orthorhombic Ba<sub>3</sub>SnTeS<sub>4</sub> in Cmcm, #63
functional: r2SCAN+rVV10 and r2SCAN
electron Frohlich coupling: 2.54
electron polaron binding: 54 meV
electron polaron mass: 0.90 m_e
hole Frohlich coupling: 4.12
hole polaron binding: 92 meV
mean longitudinal polar phonon: 20 meV